Simulation summary

DFT-r2SCAN predicts that CuAu-ordered CuInS2 has a thermal expansion contribution to the band gap temperature coefficient at 300 K of -0.07 meV/K, a lattice expansion contribution to the zero-point renormalization of the band gap of -19 meV and a band gap shift at 300 K due to zero-point and thermal lattice expansion of -28 meV.